Formula & Symmetry & Functional & Result \\
\hline
MgCu2Ga3 & Immm & r2SCAN & ΔE$_{hull}$ 57 meV/atom; cohesive energy of the solid 3.12 eV/atom; DOS at E$_F$ 0.28 per eV per atom; unrenormalised electronic heat capacity coefficient 4.02 mJ/(mol K²); mass density 6.43 g/cm³ \\
LaY2In & I-4m2 & r2SCAN & ΔE$_{hull}$ 72 meV/atom; cohesive energy of the solid 3.95 eV/atom; DOS at E$_F$ 0.87 per eV per atom; unrenormalised electronic heat capacity coefficient 8.24 mJ/(mol K²); mass density 5.90 g/cm³ \\
Hf$_4$SnTe$_5$ & C2/m & r²SCAN+rVV10 & ΔE$_{hull}$ 113 meV/atom; cohesive energy of the solid 5.01 eV/atom; DOS at E$_F$ 0.38 per eV per atom; unrenormalised electronic heat capacity coefficient 9.0 mJ/(mol K²); mass density 8.70 g/cm³; DFT+SOC formation energy -0.737 eV/atom \\
PaCu$_2$Sn & P6$_3$/mmc & r2SCAN & ΔE$_{hull}$ 0.0 meV/atom; cohesive energy of the solid 4.57 eV/atom; DOS at E$_F$ 0.44 per eV per atom; unrenormalised electronic heat capacity coefficient 4.12 mJ/(mol K²); mass density 10.52 g/cm³; DFT+SOC formation energy -0.225 eV/atom \\
Ca$_7$Al$_{10}$ & R-3m & r2SCAN & ΔE$_{hull}$ 8 meV/atom; cohesive energy of the solid 3.29 eV/atom; DOS at E$_F$ 0.31 per eV per atom; unrenormalised electronic heat capacity coefficient 12.2 mJ/(mol K²); mass density 2.20 g/cm³ \\
NiAu2Ga2 & P21/m & r2SCAN & ΔE$_{hull}$ 44 meV/atom; cohesive energy of the solid 3.65 eV/atom; DOS at E$_F$ 0.35 per eV per atom; unrenormalised electronic heat capacity coefficient 4.10 mJ/(mol K²); mass density 12.31 g/cm³; DFT+SOC formation energy -0.229 eV/atom \\
La$_2$Ni$_6$Al & P-3m1 & r2SCAN & ΔE$_{hull}$ 104 meV/atom; cohesive energy of the solid 4.64 eV/atom; DOS at E$_F$ 0.33 per eV per atom; unrenormalised electronic heat capacity coefficient 6.93 mJ/(mol K²); mass density 7.75 g/cm³ \\
Ba2TaNbO6 & Fm-3m & r2SCAN & ΔE$_{hull}$ 18 meV/atom; cohesive energy of the solid 6.69 eV/atom; DOS at E$_F$ 0.29 per eV per atom; unrenormalised electronic heat capacity coefficient 6.8 mJ/(mol K²); mass density 7.77 g/cm³; DFT+SOC formation energy -3.139 eV/atom \\
ScMn6Fe6 & Immm & r2SCAN & ΔE$_{hull}$ 85 meV/atom; cohesive energy of the solid 3.91 eV/atom; DOS at E$_F$ 0.64 per eV per atom; unrenormalised electronic heat capacity coefficient 19.6 mJ/(mol K²); mass density 6.77 g/cm³ \\
Pd2CuAg5 & Pbam & r2SCAN & ΔE$_{hull}$ 40 meV/atom; cohesive energy of the solid 3.35 eV/atom; DOS at E$_F$ 0.31 per eV per atom; unrenormalised electronic heat capacity coefficient 5.92 mJ/(mol K²); mass density 10.63 g/cm³ \\
Y$_5$BiS$_4$ & C2/m & r2SCAN & ΔE$_{hull}$ 68 meV/atom; cohesive energy of the solid 5.44 eV/atom; DOS at E$_F$ 0.45 per eV per atom; unrenormalised electronic heat capacity coefficient 10.6 mJ/(mol K²); mass density 5.62 g/cm³; DFT+SOC formation energy -1.964 eV/atom \\
TaRhPd6 & I4/mmm & r2SCAN & ΔE$_{hull}$ 30 meV/atom; cohesive energy of the solid 5.08 eV/atom; DOS at E$_F$ 0.72 per eV per atom; unrenormalised electronic heat capacity coefficient 13.68 mJ/(mol K²); mass density 12.81 g/cm³; DFT+SOC formation energy -0.327 eV/atom \\
Ca$_2$Pd$_4$ZnSb$_3$ & P-4m2 & r2SCAN & ΔE$_{hull}$ 50 meV/atom; cohesive energy of the solid 3.73 eV/atom; DOS at E$_F$ 0.41 per eV per atom; unrenormalised electronic heat capacity coefficient 9.6 mJ/(mol K²); mass density 7.26 g/cm³; DFT+SOC formation energy -0.758 eV/atom \\
Co$_8$Sn & I4/mmm & r2SCAN & ΔE$_{hull}$ 96 meV/atom; cohesive energy of the solid 4.47 eV/atom; DOS at E$_F$ 0.53 per eV per atom; unrenormalised electronic heat capacity coefficient 11.25 mJ/(mol K²); mass density 9.19 g/cm³; DFT+SOC formation energy 0.096 eV/atom \\
Hf$_3$ZrNi$_2$ & Fmm2 & r2SCAN & ΔE$_{hull}$ 26 meV/atom; cohesive energy of the solid 6.00 eV/atom; DOS at E$_F$ 0.74 per eV per atom; unrenormalised electronic heat capacity coefficient 10.38 mJ/(mol K²); mass density 11.53 g/cm³; DFT+SOC formation energy -0.322 eV/atom \\
Y$_4$Ni$_2$Ge$_4$Bi & C2/m & r2SCAN & ΔE$_{hull}$ 66 meV/atom; cohesive energy of the solid 4.78 eV/atom; DOS at E$_F$ 0.35 per eV per atom; unrenormalised electronic heat capacity coefficient 9.1 mJ/(mol K²); mass density 7.18 g/cm³; DFT+SOC formation energy -0.812 eV/atom \\